Ti5Si4 in P41212 | DFT-r2SCAN | mean Bader effective charge QB of Ti: 1.23 e | mean Bader effective charge QB of Si: -1.54 e
SrY2Ir2 in I4/mmm | DFT-r2SCAN | mean Bader effective charge QB of Sr: 1.35 e | mean Bader effective charge QB of Y: 1.46 e | mean Bader effective charge QB of Ir: -2.13 e
intermetallic FeSn2 in Fm-3m, cubic | DFT-r2SCAN | mean Bader effective charge QB of Fe: -0.01 e | mean Bader effective charge QB of Sn: 0.01 e
lithium beryllium aluminum telluride LiBe2AlTe4 in I-42m, tetragonal | r²SCAN+rVV10 | mean Bader effective charge QB of Li: 0.86 e | mean Bader effective charge QB of Be: 1.55 e | mean Bader effective charge QB of Al: 2.01 e | mean Bader effective charge QB of Te: -1.49 e
Ca2LaNbO6 in P21/c | DFT-r2SCAN | mean Bader effective charge QB of Ca: 1.59 e | mean Bader effective charge QB of La: 2.12 e | mean Bader effective charge QB of Nb: 2.87 e | mean Bader effective charge QB of O: -1.36 e
potassium vanadium nickel arsenide KVNiAs2 in I-4m2, tetragonal | DFT-r2SCAN | mean Bader effective charge QB of K: 0.79 e | mean Bader effective charge QB of V: 1.19 e | mean Bader effective charge QB of Ni: -0.08 e | mean Bader effective charge QB of As: -0.95 e
Ho(C2O4)F·4H2O in C2/c, monoclinic | r²SCAN+rVV10 | mean Bader effective charge QB of Ho: 2.34 e | mean Bader effective charge QB of H: 0.63 e | mean Bader effective charge QB of C: 1.76 e | mean Bader effective charge QB of O: -1.26 e | mean Bader effective charge QB of F: -0.79 e
rubidium silver cadmium chloride Rb2AgCdCl5 in Cmc21, orthorhombic | r²SCAN+rVV10 | mean Bader effective charge QB of Rb: 0.86 e | mean Bader effective charge QB of Ag: 0.55 e | mean Bader effective charge QB of Cd: 1.22 e | mean Bader effective charge QB of Cl: -0.70 e
Nb5Al3 in I4/mcm | DFT-r2SCAN | mean Bader effective charge QB of Nb: 0.21 e
Y5ZnSi2 in I4/mcm | DFT-r2SCAN | mean Bader effective charge QB of Y: 1.36 e | mean Bader effective charge QB of Zn: -2.61 e | mean Bader effective charge QB of Si: -2.10 e
B1 Ca1 Fe1 N1 in P4/nmm, tetragonal | DFT-r2SCAN | mean Bader effective charge QB of Ca: 1.47 e | mean Bader effective charge QB of Fe: 0.14 e | mean Bader effective charge QB of B: 0.49 e | mean Bader effective charge QB of N: -2.10 e
intermetallic TaV8W3 in P3m1, trigonal | DFT-r2SCAN | mean Bader effective charge QB of Ta: 0.54 e | mean Bader effective charge QB of V: 0.20 e | mean Bader effective charge QB of W: -0.70 e
intermetallic Sr3LaBi3 in P213, cubic | r²SCAN+rVV10 | mean Bader effective charge QB of Sr: 1.36 e | mean Bader effective charge QB of La: 1.49 e | mean Bader effective charge QB of Bi: -1.85 e
barium hafnium oxide Ba4Hf3O10 in I4/mmm, tetragonal | DFT-r2SCAN | mean Bader effective charge QB of Ba: 1.56 e | mean Bader effective charge QB of Hf: 2.67 e | mean Bader effective charge QB of O: -1.42 e
RhIrCuSn in F-43m | DFT-r2SCAN | mean Bader effective charge QB of Rh: -0.42 e | mean Bader effective charge QB of Ir: -0.84 e | mean Bader effective charge QB of Cu: 0.28 e | mean Bader effective charge QB of Sn: 0.97 e
bismuth fluoride BiF4 in I41/amd, tetragonal | DFT-r2SCAN | mean Bader effective charge QB of Bi: 2.61 e | mean Bader effective charge QB of F: -0.65 e
intermetallic CaAg2In in P63/mmc, hexagonal | DFT-r2SCAN | mean Bader effective charge QB of Ca: 1.41 e | mean Bader effective charge QB of Ag: -0.69 e | mean Bader effective charge QB of In: -0.02 e
intermetallic Mg3HfCo8 in R3m, rhombohedral | DFT-r2SCAN | mean Bader effective charge QB of Mg: 1.57 e | mean Bader effective charge QB of Hf: 1.41 e | mean Bader effective charge QB of Co: -0.77 e
intermetallic La2PtAu3Sn4 in P-4m2, tetragonal | DFT-r2SCAN | mean Bader effective charge QB of La: 1.63 e | mean Bader effective charge QB of Pt: -1.22 e | mean Bader effective charge QB of Au: -1.12 e | mean Bader effective charge QB of Sn: 0.33 e
Sr6Cu3P5 in P42mc | r²SCAN+rVV10 | mean Bader effective charge QB of Sr: 1.44 e | mean Bader effective charge QB of Cu: -0.12 e | mean Bader effective charge QB of P: -1.65 e
Al1 Ir2 Ni1 Ti3 Zn2 in Amm2, orthorhombic | DFT-r2SCAN | mean Bader effective charge QB of Ti: 1.46 e | mean Bader effective charge QB of Ni: -1.54 e | mean Bader effective charge QB of Ir: -2.15 e | mean Bader effective charge QB of Zn: -0.09 e | mean Bader effective charge QB of Al: 1.64 e
C12H24CdCl6N4O2 in P-1, triclinic | r²SCAN+rVV10 | mean Bader effective charge QB of N: -1.25 e | mean Bader effective charge QB of H: 0.34 e | mean Bader effective charge QB of Cd: 1.21 e | mean Bader effective charge QB of C: 0.21 e | mean Bader effective charge QB of O: -1.22 e | mean Bader effective charge QB of Cl: -0.73 e
I7 La3 Po1 in P3m1, trigonal | r²SCAN+rVV10 | mean Bader effective charge QB of La: 1.82 e | mean Bader effective charge QB of Po: -0.98 e | mean Bader effective charge QB of I: -0.64 e
rubidium cerium yttrium oxide Rb3CeY2O6 in C2/m, monoclinic | r²SCAN+U | mean Bader effective charge QB of Rb: 0.80 e | mean Bader effective charge QB of Ce: 2.03 e | mean Bader effective charge QB of Y: 2.17 e | mean Bader effective charge QB of O: -1.46 e
C7H8ClN3O4 in Cc, monoclinic | r²SCAN+rVV10 | mean Bader effective charge QB of C: 0.55 e | mean Bader effective charge QB of H: 0.29 e | mean Bader effective charge QB of O: -0.88 e | mean Bader effective charge QB of N: -0.79 e | mean Bader effective charge QB of Cl: -0.28 e
Pt8Si in I4/mmm | DFT-r2SCAN | mean Bader effective charge QB of Pt: -0.14 e | mean Bader effective charge QB of Si: 1.11 e
intermetallic Pt6AgSn in P4/mmm, tetragonal | DFT-r2SCAN | mean Bader effective charge QB of Pt: -0.27 e | mean Bader effective charge QB of Ag: 0.33 e | mean Bader effective charge QB of Sn: 1.30 e
sodium strontium uranium oxide NaSr3UO6 in R-3c, rhombohedral | r²SCAN+U | mean Bader effective charge QB of Na: 0.86 e | mean Bader effective charge QB of Sr: 1.60 e | mean Bader effective charge QB of U: 2.66 e | mean Bader effective charge QB of O: -1.38 e
V3RhIr2 in P4/mmm | DFT-r2SCAN | mean Bader effective charge QB of V: 1.16 e | mean Bader effective charge QB of Rh: -1.05 e | mean Bader effective charge QB of Ir: -1.22 e
silver chromium fluoride Ag2CrF6 in P-1, triclinic | r²SCAN+U | mean Bader effective charge QB of Ag: 0.90 e | mean Bader effective charge QB of Cr: 2.26 e | mean Bader effective charge QB of F: -0.68 e
rubidium thallium lanthanum chloride RbTl2LaCl6 in R3, rhombohedral | r²SCAN+rVV10 | mean Bader effective charge QB of Rb: 0.87 e | mean Bader effective charge QB of Tl: 0.76 e | mean Bader effective charge QB of La: 2.11 e | mean Bader effective charge QB of Cl: -0.75 e
Ge2VI6 in C2/m | r²SCAN+U+rVV10 | mean Bader effective charge QB of Ge: 0.75 e | mean Bader effective charge QB of V: 1.22 e | mean Bader effective charge QB of I: -0.45 e